Simulation summary

NbReB2 (Amm2) by r2SCAN => cell volume 84.64 Å³, number of formula units Z 2
Pb3Si5 (R3m, No. 160) by MS-PBEl => cell volume (hexagonal axes) 655.1 Å³, number of atoms in the cell 24
Si3Sb4 (P31c, No. 159) by PBEsol => cell volume (28 atoms) 800.7 Å³
Y2FeSi2 (Immm) by r2SCAN => cell volume 196.3 Å³, number of formula units Z 2
Ca2In2I3Cl3 (Cm, No. 8) by PBEsol => cell volume (20 atoms) 652.9 Å³
HfSn3S8 (R-3m) by PET-MAD-S 1.6 (machine-learned potential) => cell volume (hexagonal axes) 848.7 Å³, number of formula units Z 3
barium zirconate (BaZrO3) (I4/mcm, No. 140) by PBE => cell volume 301.5 Å³, number of atoms in the cell 20, volume per atom 15.07 Å³
InAl5As4P2 (P3m1, No. 156) by PBEsol => cell volume 274.6 Å³, number of formula units Z 1, volume per atom 22.88 Å³
L21 MnFe2Ga (Fm-3m, No. 225) by HSE06 (remark: not the ground state; doubtful) => cell volume (Z = 4) 226.3 Å³
chalcopyrite copper aluminum disulfide (I-42d, No. 122) by r2SCAN => cell volume (16 atoms) 293.8 Å³, volume per atom 18.36 Å³
C8H5FO4 (P21/m) by r2SCAN+rVV10 => cell volume (Z = 2) 354.6 Å³
CaSc2Hf3Pt4Sn3Bi2Te (P-4m2, No. 115) by r2SCAN => cell volume 383.2 Å³, number of formula units Z 1, volume per atom 23.95 Å³
α-gallium nitride by PBE+D3 => cell volume 46.78 Å³, number of formula units Z 2
PtNiSi4 (R-3m, No. 166) by PET-OMat-S (machine-learned potential) => cell volume (hexagonal axes, 18 atoms) 269.1 Å³
ZrSn2O6 (P-31m, No. 162) by LDA => cell volume (9 atoms) 106.1 Å³
beta-strontium cyanamide by BLYP => cell volume (hexagonal axes, 12 atoms) 216.5 Å³